Computed values

PET-MAD-S 1.6 (machine-learned potential) predicts that Mo5Al (Cmmm) has an average volume per atom of 15.4 Å^3/atom.
r2SCAN predicts that Rh2AgB (R-3m) has an average volume per atom of 13.0 Å^3/atom.